compound; space group; method; ΔE_g (smallest vertical gap minus band gap, HSE06 with SOC) [eV]; HSE06 band gap reduction due to spin-orbit coupling [eV]
orthorhombic GeS; Cmcm, No. 63; HSE06 with spin-orbit coupling; 0.56; 0.00